{"formula": "HfTiV10", "sg": "C2/m", "xc": "r2SCAN", "remark": "doubtful: the cell and its end members may not have kept one structure", "energy of mixing from TiV5 and HfV5 in the Cmmm structure [meV/atom]": 3.979}